- Al2 As2 Ga4 N3 P1 (R3): SevenNet-l3i5 (machine-learned potential) conventional cell volume (hexagonal axes, Z = 3) 587.2 Å³, volume per atom 16.31 Å³
- AlB2-type hafnium diboride (P6/mmm): PET-OMAD-S (machine-learned potential) cell volume V 29.27 Å³, number of formula units Z 1, volume per atom 9.757 Å³